## cubic Ti6AuGa [Pm-3], (110) surface, terminated by 2 Ti, with AuGa beneath
r2SCAN meta-GGA results
work function: 3.5 eV

## orthorhombic La4Ga6O15 [Ima2], (100) surface, terminated by a half layer of O, with GaO2 beneath, from the bulk band edges
r2SCAN meta-GGA results
surface electron affinity: 2.2 eV

## MgFeW2N4 [P21/m]
r2SCAN meta-GGA results
number of 3d electrons per iron atom in filled states: 6.3
Fe 3d-band center vs. EF (occupied states): -3.31 eV
number of 5d electrons per tungsten atom in filled states: 4.0
W 5d-band center vs. EF (occupied states): -4.41 eV
number of 2p electrons per nitrogen atom in filled states: 4.3
N 2p-band center vs. EF (occupied states): -5.06 eV

## orthorhombic Sr2PdCuGa4 [Amm2]
r2SCAN meta-GGA results
mean net atomic charge of Sr from Bader analysis: 1.35 e
mean net atomic charge of Pd from Bader analysis: -1.05 e
mean net atomic charge of Cu from Bader analysis: -0.60 e
mean net atomic charge of Ga from Bader analysis: -0.26 e

## trigonal Mn2SnF6 [P-31m], (11-20) surface, 5.5 Å film
r2SCAN+rVV10 results
highest spin magnetic moment among all atomic sites: 4.286 μB

## monoclinic Na3Mg2OsO6 [C2/m]
r2SCAN meta-GGA results
magnetic moment per atom: 0.0 μB/atom

## monoclinic TaMo3ReS10 [Cm], sheet, 2 layers
rVV10 results
cleavage energy Ecl: 0.5 J/m²

## rhombohedral Gd6BiO12 [R-3]
r2SCAN meta-GGA results
remark: without LO-TO splitting
ω_max(Γ): 617 1/cm

## orthorhombic Na2LaTcN4 [Pmn21]
r2SCAN meta-GGA results
electron DOS mass mde: 5.8 m₀
effective density of states for electrons at room temperature: 3.5e+20 cm⁻³
energy separation between the two lowest conduction bands: 0.00 eV
effective mass (holes): 3.9 m₀
hole density-of-states effective mass: 8.6 m₀
NV (300 K): 6.4e+20 cm⁻³

## Li2CdSiO4 [Pmn21], at 300 K
r2SCAN meta-GGA results
κph: 6.7 W m⁻¹ K⁻¹
isotopically pure κph: 6.9 W m⁻¹ K⁻¹
κ_lat (grain size 100 nm): 4.0 W m⁻¹ K⁻¹
phononic thermal diffusivity: 2.5 mm²/s
isochoric heat capacity Cv: 2.64 MJ/(m³ K)
specific-heat-weighted anharmonic phonon linewidth in percent of frequency: 1.8

## orthorhombic Ba2Y(CO3)2F3 [Pbcn]
r2SCAN meta-GGA results
first-neighbor distance r(C–O): 1.27 Å
first-neighbor distance r(Y–F): 2.28 Å
first-neighbor distance r(Ba–F): 2.58 Å

## monoclinic MnCrF5 [C2/c]
r2SCAN+U results
vibrational free energy at 50 K: 53 meV per atom
vibrational free energy at 100 K: 51 meV per atom
vibrational free energy at 200 K: 38 meV per atom
vibrational free energy at 298 K: 17 meV per atom
vibrational free energy at 600 K: -85 meV per atom
vibrational free energy at 1000 K: -278 meV per atom

## P-6m2 MoP(10-10) contact on P21/c Ba3As14(001)
r2SCAN+rVV10 with HSE06 band edges results
remark: this method failed a lab check: a barrier's change between two metals on one substrate
n-type barrier height: 0.452 eV
p-type barrier height: 1.31 eV

## orthorhombic In3AlN2P2 [Pmm2]
r2SCAN-L results
cell volume per atom: 19 Å³/atom

## orthorhombic CsKS [Pnma]
r2SCAN+rVV10 results
electron DOS mass mde: 0.31 m₀
effective density of states for electrons at room temperature: 4.4e+18 cm⁻³
energy separation between the two lowest conduction bands: 0.25 eV
effective mass (holes): 3.9 m₀
hole density-of-states effective mass: 5.2 m₀
NV (300 K): 3e+20 cm⁻³

## triclinic Ba3Bi2F12 [P1]
r2SCAN meta-GGA results
remark: has imaginary modes; without LO-TO splitting
ω_max(Γ): 485 1/cm

## orthorhombic Ti2NbAl3 [Cmmm]
r2SCAN meta-GGA results
mean Bader basin volume V_Bader of Ti: 12.2 Å3
mean Bader basin volume V_Bader of Nb: 20.1 Å3
mean Bader basin volume V_Bader of Al: 17.6 Å3

## orthorhombic Y3AsO7 [Cmcm], holes
r2SCAN + SOC results
thermoelectric power at 600 K and a carrier density of 1e+18 cm⁻³: 663 uV/K
thermoelectric power at 600 K and a carrier density of 1e+19 cm⁻³: 465 uV/K
thermoelectric power at 600 K and a carrier density of 1e+20 cm⁻³: 271 uV/K
thermoelectric power at 600 K and a carrier density of 1e+21 cm⁻³: 107 uV/K

## hexagonal La3TiSb5 [P63/mcm], (10-10) surface, La-terminated, with Sb beneath
r2SCAN+rVV10 results
work function: 3.3 eV

## ZnFeIrO6 [P-31c]
r2SCAN+U results
electron DOS mass mde: 3.5 m₀
effective density of states for electrons at room temperature: 1.6e+20 cm⁻³
energy separation to the next conduction band of the same spin: 0.00 eV
effective mass (holes): 2.5 m₀
hole density-of-states effective mass: 4.0 m₀
NV (300 K): 2e+20 cm⁻³

## tetragonal LiGdCl4 [I41/a]
r2SCAN and HSE06 results
high-frequency dielectric constant: 3.18
ε0 − ε∞: 6.12
index of refraction (n): 1.78
birefringence δ: 0.040
below-bandgap Fresnel reflectance: 0.079
electronic polarisability: 13.9 Å³ per formula unit

## monoclinic Y3Ni2Ge4 [C2/m]
r2SCAN meta-GGA results
Vzz(Ni): 1.40 ×10²¹ V/m²
EFG asymmetry (Ni): 0.23
absolute value of eQV_zz/h at the nickel nucleus: 5.48 MHz
frequency of the uppermost Ni NQR line: 2.77 MHz

## monoclinic Ni3Ge4 [C2/m]
r2SCAN meta-GGA results
absorption cross section per unit volume of a small sphere in water from 400 to 700 nm: 13 μm²/μm³
absorption cross section per unit volume of a small sphere in water from 700 to 1350 nm: 4.9 μm²/μm³

## orthorhombic Ca2LaAg4 [Immm]
r2SCAN meta-GGA results
imaginary part of the interband dielectric function at 3 eV: 3.6
imaginary part of the interband dielectric function at 5 eV: 4.4